Simulation summary

r²SCAN predicts that HfRu$_{4}$Sn$_{3}$ in I4/mmm, tetragonal has an energy above the hull (EAH) of 41 meV/atom, an atomization energy per atom of 5.53 eV atom⁻¹, a density of states at the Fermi level of 0.21 per eV per atom, an unenhanced Sommerfeld coefficient γ of 4.00 mJ/(mol K²), a density of 11.88 g cm⁻³ and an energy of formation including the spin-orbit interaction of -0.361 eV atom⁻¹.

GGA-PBEsol predicts that α-cristobalite SiO2 in P43212 has a lowest zone-center optical phonon frequency (negative if imaginary) of 45.13 cm^-1, an orientation-averaged linear thermal expansion coefficient α$_{L}$(300 K) of 28.29 ppm/K, an in-plane (⊥ c) coefficient of linear thermal expansion at room temperature of 22.06 ppm/K, a Grüneisen γ(300 K) of 0.628, a heat capacity at room temperature under constant pressure of 46.14 J/(mol K) and a S(298.15 K) of 47.25 J/(mol K). In the lab, it shows a linear thermal expansion coefficient of 12.5 10⁻⁶/K (α-cristobalite, 293 to 373 K), a heat capacity of 44.2 J/(mol K) (α-cristobalite) and a standard entropy of 10.2 cal/(mol K) (α cristobalite, 298 K). In the lab, SiO2 (α-quartz, P3121) shows a Grüneisen parameter of 0.668 (293 K, from measured expansion, bulk modulus and heat capacity).

r2SCAN+U gives BaCr(AsO4)2 in C2/m a S$_{vib}$ at 50 K of 23 J/(mol K), a S$_{vib}$ at 100 K of 70 J/(mol K), a S$_{vib}$ at 200 K of 163 J/(mol K), a S$_{vib}$ at 298 K of 241 J/(mol K), a S$_{vib}$ at 600 K of 415 J/(mol K) and a S$_{vib}$ at 1000 K of 558 J/(mol K).

r²SCAN gives La5Cu2Zn in I4/mcm an energy above the hull (EAH) of 33 meV/atom, an atomization energy per atom of 3.76 eV atom⁻¹, a density of states at the Fermi level of 0.96 per eV per atom, an unenhanced Sommerfeld coefficient γ of 18.16 mJ/(mol K²) and a density of 6.63 g cm⁻³.

r2SCAN+rVV10 predicts that BiZr4Te3 in Pmmn has an energy above the hull (EAH) of 31 meV/atom, an atomization energy per atom of 5.15 eV atom⁻¹, a density of states at the Fermi level of 0.59 per eV per atom, an unenhanced Sommerfeld coefficient γ of 11.04 mJ/(mol K²), a density of 7.72 g cm⁻³ and an energy of formation including the spin-orbit interaction of -0.893 eV atom⁻¹.

r²SCAN gives alpha-cuprous aluminum chloride (CuAlCl4) a constant-volume heat capacity (Cv, 50 K) of 54.6 J/(mol K), a constant-volume heat capacity (Cv, 100 K) of 90.6 J/(mol K), a constant-volume heat capacity (Cv, 200 K) of 122.4 J/(mol K), a constant-volume heat capacity (Cv, 298 K) of 135.0 J/(mol K), a constant-volume heat capacity (Cv, 600 K) of 145.8 J/(mol K) and a constant-volume heat capacity (Cv, 1000 K) of 148.2 J/(mol K).

r²SCAN predicts that Au$_{3}$Ba$_{2}$Ge$_{4}$Pd in P$\bar{4}$m2, tetragonal has an energy above the hull (EAH) of 22 meV/atom, an atomization energy per atom of 3.96 eV atom⁻¹, a density of states at the Fermi level of 0.49 per eV per atom, an unenhanced Sommerfeld coefficient γ of 11.6 mJ/(mol K²), a density of 9.37 g cm⁻³ and an energy of formation including the spin-orbit interaction of -0.575 eV atom⁻¹.

r²SCAN gives Ru5Ga4Ge in P4/mmm an energy above the hull (EAH) of 4 meV/atom, an atomization energy per atom of 4.99 eV atom⁻¹, a density of states at the Fermi level of 0.77 per eV per atom, an unenhanced Sommerfeld coefficient γ of 18.2 mJ/(mol K²) and a density of 10.55 g cm⁻³.

r²SCAN gives CCl$_{2}$N$_{2}$Sr$_{2}$ in C2/m, monoclinic a S$_{vib}$ at 50 K of 18.9 J/(mol K), a S$_{vib}$ at 100 K of 64.4 J/(mol K), a S$_{vib}$ at 200 K of 140.0 J/(mol K), a S$_{vib}$ at 298 K of 193.9 J/(mol K), a S$_{vib}$ at 600 K of 298.9 J/(mol K) and a S$_{vib}$ at 1000 K of 381.5 J/(mol K).

r²SCAN predicts that CuPPd$_{2}$ in Pnma, orthorhombic has an energy above the hull (EAH) of 28 meV/atom, an atomization energy per atom of 4.22 eV atom⁻¹, a density of states at the Fermi level of 0.36 per eV per atom, an unenhanced Sommerfeld coefficient γ of 3.40 mJ/(mol K²) and a density of 9.11 g cm⁻³.

PBEsol+DMFT gives GeTi$_{2}$ in Fmmm, orthorhombic a γ$_{el}$ of 9.018 mJ/(mol K²).

r2SCAN, harmonic, at constant volume gives CSi$_{53}$ in F$\bar{4}$3m, cubic a C$_{V}$(298 K) from r2SCAN harmonic phonons of 1053 J/(mol K).

r²SCAN predicts that BaIrTi in P4/nmm, tetragonal has an energy above the hull (EAH) of 101 meV/atom, an atomization energy per atom of 5.15 eV atom⁻¹, a density of states at the Fermi level of 0.91 per eV per atom, an unenhanced Sommerfeld coefficient γ of 6.45 mJ/(mol K²), a density of 6.95 g cm⁻³ and an energy of formation including the spin-orbit interaction of -0.528 eV atom⁻¹.

r²SCAN predicts that Mg3Hf2NbN6 in C2/m has an energy above the hull (EAH) of 56 meV/atom, an atomization energy per atom of 5.92 eV atom⁻¹, a density of states at the Fermi level of 0.16 per eV per atom, an unenhanced Sommerfeld coefficient γ of 4.6 mJ/(mol K²), a density of 7.68 g cm⁻³ and an energy of formation including the spin-orbit interaction of -1.500 eV atom⁻¹.

r²SCAN predicts that Al$_{2}$Au$_{2}$Sr in I4/mmm, tetragonal has an energy above the hull (EAH) of 88 meV/atom, an atomization energy per atom of 3.78 eV atom⁻¹, a density of states at the Fermi level of 0.47 per eV per atom, an unenhanced Sommerfeld coefficient γ of 5.55 mJ/(mol K²), a density of 8.17 g cm⁻³ and an energy of formation including the spin-orbit interaction of -0.632 eV atom⁻¹.

r²SCAN predicts that KNbO$_{8}$P$_{2}$ in P2$_{1}$/c, monoclinic has a S$_{vib}$ at 50 K of 26 J/(mol K), a S$_{vib}$ at 100 K of 73 J/(mol K), a S$_{vib}$ at 200 K of 162 J/(mol K), a S$_{vib}$ at 298 K of 234 J/(mol K), a S$_{vib}$ at 600 K of 396 J/(mol K) and a S$_{vib}$ at 1000 K of 535 J/(mol K).